DFT results

orthorhombic AuCuGa (#40) by r2SCAN -> ρλ along the worst axis 10.8 ×10⁻¹⁶ Ω m²
GaO (Imm2) by r²SCAN shifted to the HSE06 gap -> long-wavelength index of refraction 1.97, ion-clamped dielectric constant 3.87, index of refraction at 589 nm 2.05, long-wavelength Δn 0.186, birefringence value (Δn) at λ = 589 nm 0.260, Abbe number (ν_d) 14
tetragonal BiF₉S₂Sr₅ (#99) by r²SCAN+rVV10 -> formation energy -3.59 eV atom⁻¹
karrooite (MgO₅Ti₂), neutral vacancy on the titanium sublattice, μ_Ti at the Ti-rich limit by r2SCAN -> net magnetic moment change Δμ 0.0 μB
LiBeP (P4/nmm) by PBEsol, with HSE06's band energies -> electron weighted mobility μ_w (mobility × DOS mass^(3/2)) 75 cm²/(V s), mobility of electrons along the unique axis c of a uniaxial crystal 88 cm²/(V s), valley factor (electrons) 1.5
Cu5Zn (C2/m) by r2SCAN -> unscreened intraband plasma energy 9.03 eV, lowest bare plasma energy over all polarisations 8.75 eV, localised surface plasmon Q factor (−ε_1/ε_2) for 633 nm light 3.5, α_s (opaque sample) 16 %, visible light transmittance of a 10 nm film 47 %, mean interband ε″ (800–2500 nm) 4.1
rhombohedral Co₄Ga₃Ge (#166) by HSE06 (remark: doubtful) -> formation energy -0.12 eV atom⁻¹
monoclinic Ga₄O₇Sr (#15) by r²SCAN+rVV10 -> crystal density 4.70 g/cc, decomposition energy (negative if stable) 25 meV per atom, energy of cohesion 5.17 eV atom⁻¹
monoclinic B₂MoO₆ (#13) by r²SCAN+U+rVV10 -> formation energy -2.24 eV atom⁻¹
tetragonal NiPdPt₆ (#123) by r2SCAN -> formation energy relative to the convex hull 0.0 meV per atom, energy of cohesion 5.42 eV atom⁻¹, crystal density 18.8 g/cc, heat of formation with spin-orbit effects included -0.061 eV atom⁻¹
monoclinic AsMgPSi (#9), at T = 300 K by r2SCAN -> lattice thermal conductivity κ_L of an individual 100 nm crystallite along the a axis 7.5 W/m·K, phonon thermal conductivity in the b direction inside one 100 nm grain 6.8 W/m·K, phonon thermal conductivity in the c direction inside one 100 nm grain 7.0 W/m·K
monoclinic At₆C₃In₂Lu₄ (#12) by HSE06+D3(BJ) -> calculated E_gap 0.84 eV
tetragonal In₄Se (#87), (211) surface by r²SCAN+rVV10 (remark: perhaps lowered by a distortion) -> surface energy σ 0.34 J/m²
tetragonal RuSc₅Zn₄ (#123) by r2SCAN -> unscreened intraband plasma energy 4.55 eV, ħω of the lowest plasmon 13.29 eV, α_s (opaque sample) 48 %, visible light transmittance of a 10 nm film 31 %, hyperbolic spectral bandwidth Δ(ħω) 0.00 eV, mean interband ε″ (800–2500 nm) 12
monoclinic As₂Mg₂O₇ (#12), with the lattice vectors of Mg₂Ta₂O₇ by PBEsol -> calculated E_gap 2.26 eV
Sc3Mg2Os (P-3m1), (01-12) surface by r2SCAN -> surface energy σ 1.24 J/m²
a-Hf–Ti–O (31 at.% Hf, 2.3 at.% Ti and 66.7 at.% O) by r²SCAN+rVV10 (remark: a learned potential made the glass) -> mass per unit volume 9.080 g/cc, Young modulus 135.877 GPa, mean number of nearest neighbours around a cation 6.360, average bond distance 2.097 Å, energy of formation ΔE_f -3.690 eV atom⁻¹
TiRh5Ga4 (P4/mmm), (110) surface, 6.2 Å film by r2SCAN -> electron work function 4.70 eV
tetragonal MoO₆Y₂ (#142) by r2SCAN -> calculated E_gap 2.72 eV
monoclinic AgAuTe₂ (#12) by r²SCAN+rVV10 -> occupation n_5p per Te atom 4.4, band center ε_5p − E_F of occupied Te states -3.15 eV
LaIr4Si2 (P42/mnm) by r2SCAN -> zz component of the La electric-field-gradient tensor in its principal axis system -8.16 ×10²¹ V/m², La-site field-gradient asymmetry parameter 0.44, size of the La NMR quadrupolar coupling C_Q 40.6 MHz, highest nuclear quadrupole resonance frequency of lanthanum 8.53 MHz, zz component of the Si electric-field-gradient tensor in its principal axis system 1.93 ×10²¹ V/m²
orthorhombic CaGa₂ (#74) by r2SCAN -> ρλ along the worst axis 38.9 ×10⁻¹⁶ Ω m²
monoclinic DyNa₂Se₄Tm (#10) by r²SCAN+rVV10 (remark: 4f levels left out) -> formation energy relative to the convex hull 1 meV per atom, crystal density 5.83 g/cc
orthorhombic Ag₃AsS₄ (#31) by r2SCAN (remark: signs depend on the cell's orientation) -> r33 Pockels coefficient 6.48 pm/V, r23 Pockels coefficient -3.25 pm/V, r42 Pockels coefficient -3.09 pm/V, r13 Pockels coefficient -3.01 pm/V, r51 Pockels coefficient -1.83 pm/V
orthorhombic Au₃CuLa₂ (#69) by r2SCAN -> calculated E_gap 0.00 eV
Al2SbP (P-4m2), at 600 K by r²SCAN+rVV10 -> phonon frequency below which 50% of the heat is carried for a grain size of 100 nm 78 cm^-1, phonon frequency below which 90% of the heat is carried for a grain size of 100 nm 179 cm^-1
tetragonal AuCu₂Pt₉ (#123) by r2SCAN -> real part of the dielectric function at 633 nm -19, imaginary dielectric function ε_2(633 nm) 22
MnAl6 (Cmcm) by r2SCAN -> crystal density 3.39 g/cc, decomposition energy (negative if stable) 16 meV per atom, energy of cohesion 3.66 eV atom⁻¹, total density of states (TDOS) at E_F 0.30 per eV per atom [experiment: density = 3.3065 g/cm³ (single crystal, contains slight Zn, Zn0.03Mn0.96Al6, X-ray density)]
orthorhombic Fe₃Pt₄Zn (#47) by r2SCAN -> zz component of the Zn electric-field-gradient tensor in its principal axis system -1.09 ×10²¹ V/m², Zn-site field-gradient asymmetry parameter 0.30, size of the Zn NMR quadrupolar coupling C_Q 3.22 MHz, highest nuclear quadrupole resonance frequency of zinc 0.949 MHz
orthorhombic B₂CsO₆Ta (#31), vacancy on the cesium sublattice, at the defect's most favorable μ limit by r²SCAN with HSE06 band edges (remark: further charges may be stable) -> defect formation enthalpy with the Fermi energy at midgap 0.72 eV
monoclinic O₄TaV (#12) by r²SCAN+U shifted to the HSE06 gap -> direct optical absorption onset E_onset at 1 μm⁻¹ 3.17 eV, calculated absorption onset energy minus bandgap 0.04 eV, direct optical absorption onset E_onset at 10 μm⁻¹ 4.80 eV, direct optical absorption coefficient α at λ = 589 nm 0.00 per μm, limiting efficiency of a 0.5-micrometre-thick solar cell based on the direct absorption spectrum 2.4 %
CsLi6NbO6 (R-3m) by r²SCAN shifted to the HSE06 gap -> direct optical absorption onset E_onset at 1 μm⁻¹ 5.61 eV, calculated absorption onset energy minus bandgap 0.37 eV, direct optical absorption onset E_onset at 10 μm⁻¹ 5.71 eV, direct optical absorption coefficient α at λ = 589 nm 0.00 per μm, limiting efficiency of a 0.5-micrometre-thick solar cell based on the direct absorption spectrum 0.0 %